| compound | space group | theory | result |
|---|---|---|---|
| Hf₂Se₅S | Pm | r2SCAN+D3(BJ) | unit cell volume 183.4 Å³; number of formula units Z 1 |
| NaInPaCl6 | P-31c | r2SCAN+rVV10 | unit cell volume 563.0 Å³; number of formula units Z 2 |
| orthorhombic barium bromide | Pnma | DFT (PBE) | unit cell volume 425.6 Å³; number of atoms in the cell 12; volume per atom 35.47 Å³ |
| Pt₂Pd | C2/m | MACE-MPA-0 (machine-learned potential) | unit cell volume 186.2 Å³; number of formula units Z 4 |
| Al₅P₃As₂ | Imm2 | PBEsol+D3 | unit cell volume 423.0 Å³; number of formula units Z 2 |
| Ge₅Sb₃ | Pm-3m | HSEsol | unit cell volume 178.4 Å³; number of formula units Z 1 |
| Mo | Im-3m | r2SCAN meta-GGA | unit cell volume (2 atoms) 31.40 Å³; volume per atom 15.70 Å³ |
| AlKTe₂ | C2/c | r2SCAN meta-GGA | unit cell volume 595.8 Å³; number of formula units Z 4 |
| MgB | R-3m | r2SCAN+rVV10 | unit cell volume (hexagonal axes) 150.8 Å³; number of formula units Z 6 |
| Hf₃NH₃ | R3m | r2SCAN meta-GGA | unit cell volume (hexagonal axes) 220.3 Å³; number of atoms in the cell 21 |
| Ag₄LiNa₃Cl₈ | R-3m | r2SCAN meta-GGA | unit cell volume (hexagonal axes, 48 atoms) 1016 Å³ |
| Fe₆YCa₂P₆ | I4/mmm | r2SCAN meta-GGA | unit cell volume (Z = 2) 432.6 Å³ |
| Hg₆MgTe₇ | R3m | BEEF-vdW | unit cell volume (hexagonal axes, 42 atoms) 1588 Å³ |
| ZnHgS₂ | R3m | rev-vdW-DF2 | unit cell volume (hexagonal axes) 277.6 Å³; number of formula units Z 3 |
| LiCsTeBr₄Cl₂ | C2 | r2SCAN meta-GGA | unit cell volume 664.6 Å³; number of atoms in the cell 18 |
| Dy3MoO7 | C2221 | r2SCAN meta-GGA | unit cell volume (Z = 4) 573.8 Å³; volume per atom 13.04 Å³ |
| Cd₃MgS₄ | P2₁/m | DFT (PBEsol) | unit cell volume 307.2 Å³; number of formula units Z 2; volume per atom 19.20 Å³ |
| Ta₄SbS | P4mm | r2SCAN meta-GGA | unit cell volume 110.9 Å³; number of formula units Z 1; volume per atom 18.48 Å³ |
| Sn₂MgP₂ | Cmc2₁ | PET-MAD-S 1.6 (machine-learned potential) | unit cell volume (Z = 4) 501.7 Å³ |
| calcium bismuthide | P-3m1 | DFT (PBEsol) | unit cell volume 168.9 Å³; number of atoms in the cell 5 |
| Sn₂CdZnSb₄ | I-4 | DFT (PBEsol) | unit cell volume 521.6 Å³; number of atoms in the cell 16; volume per atom 32.60 Å³ |
| TiZnLu₂O₆ | R3 | r2SCAN meta-GGA | unit cell volume (hexagonal axes) 358.2 Å³; number of formula units Z 3 |
| CuAgTi₄ | P4/mmm | EAM (force field) | unit cell volume (6 atoms) 101.0 Å³ |
| ordered Al₂Se₁.₅S₁.₅ | Cm | PET-MAD-S 1.6+D3(BJ) (machine-learned potential) | unit cell volume (20 atoms) 423.3 Å³; volume per atom 21.16 Å³ |
| GaCuRhCa₂ | Imm2 | HISS | unit cell volume (10 atoms) 210.5 Å³ |
| Mg₂Cd₂STe₃ | P3m1 | AM05 | unit cell volume (8 atoms) 250.0 Å³; volume per atom 31.25 Å³ |
| FeSi-type AlPt | - | MS2 | unit cell volume (Z = 4) 115.0 Å³ |
| wurtzite ZnO | P63mc | SCAN | unit cell volume 47.04 Å³; number of atoms in the cell 4 |
| Nb₂GaNa₂N₅ | P3m1 | r2SCAN meta-GGA | unit cell volume 118.8 Å³; number of formula units Z 1 |
| SnNiSb₂ | R3m | DFT (PBEsol) | unit cell volume (hexagonal axes) 332.3 Å³; number of atoms in the cell 12 |
| FeCrTa₂ | Fm-3m | MACE-MPA-0 (machine-learned potential) | unit cell volume 232.5 Å³; number of atoms in the cell 16 |
| Mg2SiGeAs4 | I-4 | DFT (PBEsol) | unit cell volume (16 atoms) 383.1 Å³; volume per atom 23.94 Å³ |